First-principles data

According to r2SCAN meta-GGA, Ca$_{4}$CoSn$_{8}$ intermetallic (Pmm2, No. 25) has a mean Bader charge (Ca) of 1.34 e, a mean Bader charge (Co) of -0.64 e and a mean Bader charge (Sn) of -0.59 e. At the r2SCAN meta-GGA level, titanium chromium germanide (Ti$_{4}$Cr$_{2}$Ge$_{5}$) (Ibam, No. 72) shows a largest atomic moment of 2.41 μB, a magnetisation of 0.00 T, a size of the spin polarisation at Fermi level of 0.00 % and a lead of parallel spins over the best other order of -148 meV per magnetic atom. According to r2SCAN meta-GGA, radium niobium oxide (RaNb$_{5}$O$_{8}$) (P4/m, No. 83) has a nearest neighbours (Nb–O) of 2.07 Å and a nearest neighbours (Ra–O) of 2.93 Å. According to r2SCAN meta-GGA, Mg$_{4}$RhPd$_{2}$Au intermetallic (R$\bar{3}$m, No. 166) has a reflectance (450 nm) of 54 %, a reflectance (550 nm) of 63 %, a reflectance (633 nm) of 67 % and a reflectance (650 nm) of 68 %. At the r2SCAN+U level, SrZnCr(PO4)2 (P-1) shows a formation energy of -2.59 eV per atom. According to r2SCAN meta-GGA, a (105) slab of hafnium cobalt silicide (HfCo$_{2}$Si$_{2}$) (I4/mmm, No. 139) (without spin polarization) has a work function of 4.22 eV. According to r2SCAN meta-GGA, ordered Sr$_{0.5}$Ca$_{0.5}$Y (P4mm) has a plasma frequency of 1.56 eV, a rms Fermi velocity of 2.11 ×10⁵ m/s, a resistivity times mean free path of 46.9 ×10⁻¹⁶ Ω m², a lowest plasma frequency of 0.87 eV, a highest plasma frequency of 1.81 eV and a resistivity times mean free path along best axis of 35.3 ×10⁻¹⁶ Ω m². At the HSE06 hybrid DFT level, a (001) slab of Au$_{8}$InSn$_{2}$ intermetallic (C2/m, No. 12) (19.3 Å thin film) (remark: doubtful: the cells may differ in a second way, such as a distortion that only some of them made, so their differences needn't come from the stated change) shows a density of states within about 0.2 eV of the Fermi level of 0.314 states/eV per atom. At the r2SCAN+rVV10 level, Fm-3m CoSi2(110) on C2/m CuAl(10-1) shows a work of separation of 2.57 J/m², a shortest distance across of 2.22 Å and a contact potential of 0.51 eV. At the DFT (PBEsol) level, WC-type ZrS (-2% equibiaxial strain in (10$\bar{1}$0)) shows a lowest optical phonon at the zone centre (negative if imaginary) of 338.4 cm⁻¹. At the AM05 level, lead cadmium tin telluride (Pb$_{2}$CdSnTe$_{4}$) (Cccm, No. 66) shows a density of states within about 0.4 eV of the Fermi level of 0.115 states/eV per atom. At the r2SCAN meta-GGA level, La9In3C2 (P4/mmm) shows a shear modulus of 31 GPa and a Young's modulus of 77 GPa.